Simulation summary

Formula, Symmetry, System, experimental value, Theory, Remark, Result
YHfCu₂Ga₂, P6̄m2, -, -, r2SCAN, -, "plasma frequency 3.53 eV; vF,rms 4.61 ×10⁵ m/s; resistivity–mean free path product (ρλ) 20.9 ×10⁻¹⁶ Ω m²; smallest intraband plasma frequency 2.66 eV; maximum plasma energy ħω_p 3.89 eV; resistivity–mean free path product along the best axis 19.7 ×10⁻¹⁶ Ω m²"
CsCdAsBr₆, P312, -, -, r2SCAN+rVV10, -, electron occupation of the 4p subshell per arsenic atom 2.4; electron occupation of the 4p subshell per bromine atom 5.5; mean energy of the filled bromine 4p states measured from the valence band edge -1.48 eV
La₈Rh₂IrPt, P2/m, -, -, r2SCAN, -, ΔEf -0.67 eV/atom
Ni2ZrSb, P63/mmc, "(0001) surface, ending in half a plane of Sb over Ni", -, r2SCAN, -, surface energy per unit area 2.06 J/m2
K₄Sr₂TiP₄, Cc, -, -, r2SCAN+rVV10, -, nearest-neighbour Ti–P distance 2.38 angstrom; nearest-neighbour Sr–P distance 3.06 angstrom; nearest-neighbour K–P distance 3.15 angstrom
La2Rh2Sn, P4/mbm, -, -, r2SCAN, -, volumetric mass density 8.60 g cm⁻³; energy of cohesion 5.24 eV/atom; N(EF) 0.561 per eV per atom
KNaHgTe₂, I4̄m2, -, -, r2SCAN+rVV10 shifted to the HSE06 gap, -, "computed absorption onset energy minus bandgap 0.04 eV; direct absorption edge (α = 10 μm⁻¹) 2.01 eV; linear absorption coefficient (direct transitions, 589 nm) 13 per μm; ideal solar cell efficiency for a 0.5 μm thick absorber with direct absorption only 27.5 %"
bertrandite (Be₄Si₂O₇(OH)₂), -, -, "density = 2.6 g/cm³ (bertrandite), bulk modulus = 70 GPa (bertrandite, single crystal, isothermal, static compression)", r2SCAN, -, shear modulus G 79.2 GPa; elastic modulus (E) 176 GPa; Poisson's ratio 0.11; volumetric mass density 2.62 g cm⁻³; incompressibility K 72.9 GPa; elastic anisotropy index Aᵁ 0.38
MgZnSi₂O₆, Pbca, -, -, r2SCAN, -, average Mg Bader charge 1.77 e; average Zn Bader charge 1.37 e; average Si Bader charge 3.33 e; average O Bader charge -1.64 e
Aurivillius-phase Bi₂W₂O₉, Pbcn, "O vacancy (V_O), 8d: 0.25, 0.01, 0.41", -, HSE06, further charges may be stable, (0/2+) CTL above the VBM 2.81 eV; (0/2+) CTL below the CBM 0.75 eV
Li₄CrPaO₆, C2, -, -, r2SCAN+U, -, 11 component of the elastic stiffness tensor in Voigt notation 219 GPa; 12 component of the elastic stiffness tensor in Voigt notation 80.9 GPa; 13 component of the elastic stiffness tensor in Voigt notation 41.6 GPa; 22 component of the elastic stiffness tensor in Voigt notation 173 GPa; 23 component of the elastic stiffness tensor in Voigt notation 42.0 GPa; 33 component of the elastic stiffness tensor in Voigt notation 168 GPa
Ni2TaPO7, Cm, -, -, PBEsol+U, not the ground state, net magnetization 0.36 μB per atom
ScNiZn₅, P4/mmm, -, -, r2SCAN, -, zz component of the Sc electric-field-gradient tensor in its principal axis system -1.38 ×10²¹ V/m²; quadrupole asymmetry parameter for scandium 0.00; absolute value of the nuclear quadrupole coupling constant of scandium 7.36 MHz; highest ν_NQR(Sc) 1.58 MHz; zz component of the Ni electric-field-gradient tensor in its principal axis system -0.37 ×10²¹ V/m²; quadrupole asymmetry parameter for nickel 0.00
CaYTe₂, P4/nmm, -, -, r2SCAN+rVV10, -, ΔEf -1.73 eV/atom
TbMn₂Si₂, I4/mmm, -, -, r2SCAN, -, bulk modulus 83 GPa
Sc₃InGaN₅, R3m, -, -, HSE06, -, computed VBM–CBM gap 2.22 eV
RbBa₂PtO₄, I4/mmm, -, -, r2SCAN, -, E_above_hull 41 meV atom⁻¹; energy of cohesion 4.68 eV/atom; volumetric mass density 7.02 g cm⁻³; formation enthalpy with spin-orbit coupling -1.959 eV/atom
Rb₅NaO₂Se, P4/mmm, -, -, HSE06, -, computed min. direct gap 1.74 eV; computed band gap in the presence of spin-orbit coupling 1.73 eV
Ce₂OCl₃, C2/m, -, -, HSE06, -, maximum absolute site-projected moment within Ce spheres 0.97 μB
V₁₁Ru, Immm, -, -, r2SCAN, -, absorptive part of the interband relative permittivity at 0.5 eV 62; absorptive part of the interband relative permittivity at 0.75 eV 26; absorptive part of the interband relative permittivity at 1 eV 19; absorptive part of the interband relative permittivity at 1.25 eV 20; absorptive part of the interband relative permittivity at 1.5 eV 26; absorptive part of the interband relative permittivity at 2 eV 27
KY2F7, Cmmm, -, -, PBEsol, -, lowest optical phonon frequency at Γ (imaginary shown as negative) -28.94 cm^-1; ε∞ (isotropic average) 2.172; orientationally averaged refractive index in the long-wavelength limit 1.474
CaCu4P2, P42/mnm, holes, -, r2SCAN + spin-orbit coupling, "The undoped crystal's own electrons and holes change the coefficient by 10 μV/K or more up to 10²¹ per cm³ at 300 K, up to 10²¹ at 600 K and up to 10²¹ at 900 K, and the second set's often at heavier doping and lower temperature too. Those values, of which some even have their sign reversed, hang on the overlap, and on giving electrons and holes the same relaxation time. r2SCAN can close a real gap", "Seebeck coefficient (1e+18 cm⁻³ doping, 300 K) -5 μV K⁻¹; Seebeck coefficient (1e+19 cm⁻³ doping, 300 K) -5 μV K⁻¹; Seebeck coefficient (1e+20 cm⁻³ doping, 300 K) -5 μV K⁻¹; Seebeck coefficient (1e+21 cm⁻³ doping, 300 K) -5 μV K⁻¹"
CsEuBi, P4/nmm, -, -, r2SCAN+rVV10 shifted to the HSE06 gap, -, RI (long-wavelength limit) 2.56; high-frequency dielectric constant 6.56; refractive index n (λ = 589 nm) 2.62; optical birefringence (λ → ∞) 0.089; birefringence value (Δn) at λ = 589 nm 0.069; direct absorption edge (α = 1 μm⁻¹) 1.50 eV
BaAgAuGa₂, Imm2, -, -, r2SCAN, -, reflectance at 450 nm 58 %; reflectance at 550 nm 63 %; reflectance at 633 nm 68 %; reflectance at 650 nm 67 %